- Pd6 Y1 Zn1 [P4/mmm, tetragonal]: r²SCAN energy above the ground-state hull 38 meV per atom, cohesive energy per atom 4.36 eV/atom, N(E_F) 0.90 per eV per atom, bare Sommerfeld coefficient 17.04 mJ/(mol K²), D_calc 10.35 g/cc